First-principles data

Q: What does r2SCAN give for Ca2MgB2O6 in R-3m, no. 166?
A: The mass density is 3.18 g/cm^3 and the cohesive energy of the solid is 6.21 eV per atom.

Q: What does r2SCAN give for SnAuLi2 in F-43m, no. 216?
A: The mass density is 8.05 g/cm^3, the energy relative to competing phases is -56 meV per atom, the cohesive energy of the solid is 3.01 eV per atom and the DOS at E_F is 0.24 per eV per atom.

Q: What does r2SCAN give for Sn2PS in P4/mmm, no. 123?
A: The mass density is 5.50 g/cm^3, the cohesive energy of the solid is 3.38 eV per atom and the DOS at E_F is 0.37 per eV per atom.

Task: estimate the r2SCAN result for lithium periodate in P2_12_12, no. 18.
Answer: mass density 5.03 g/cm^3, energy relative to competing phases 184 meV per atom and cohesive energy of the solid 3.02 eV per atom

Q: What does r2SCAN give for BiRhTb in P6_3mc, no. 186?
A: The mass density is 11.36 g/cm^3, the energy relative to competing phases is 36 meV per atom and the DOS at E_F is 0.73 per eV per atom.

Q: What does r2SCAN give for ZnLi2O2 in I4/mmm, no. 139 (nonmagnetic calculation)?
A: The mass density is 3.58 g/cm^3 and the cohesive energy of the solid is 3.72 eV per atom.

Task: estimate the PBE result for MoNa3O3N in Pmn2_1, no. 31.
Answer: mass density 2.87 g/cm^3, energy relative to competing phases -51 meV per atom and cohesive energy of the solid 4.61 eV per atom

Task: estimate the r²SCAN+rVV10 result for AuCsTe in Pmma, no. 51.
Answer: mass density 6.51 g/cm^3 and cohesive energy of the solid 3.16 eV per atom

Task: estimate the r²SCAN+rVV10 result for PdCaBr6 in R-3, no. 148.
Answer: mass density 4.62 g/cm^3 and cohesive energy of the solid 2.91 eV per atom

Task: estimate the r2SCAN result for VZr2Ge3Sb3 in P4/nmm, no. 129.
Answer: mass density 7.56 g/cm^3, energy relative to competing phases 41 meV per atom, cohesive energy of the solid 4.40 eV per atom and DOS at E_F 0.29 per eV per atom

Q: What does r2SCAN give for Pt2MgGd in Fm-3m, no. 225?
A: The mass density is 12.44 g/cm^3, the energy relative to competing phases is 98 meV per atom, the cohesive energy of the solid is 5.27 eV per atom and the DOS at E_F is 0.42 per eV per atom.

Task: estimate the r²SCAN+rVV10 result for CaGa3 in I41/amd.
Answer: mass density 5.05 g/cm^3, energy relative to competing phases 2 meV per atom, cohesive energy of the solid 3.32 eV per atom and DOS at E_F 0.26 per eV per atom